DFT results

[PBEsol] TiWTaC3 [P3m1]: cell volume = 62.23 Å³, number of formula units Z = 1, volume per atom = 10.37 Å³
[PET-MAD-S 1.6 (machine-learned potential)] orthorhombic HfTaV [Imma]: cell volume V (Z = 4) = 217.4 Å³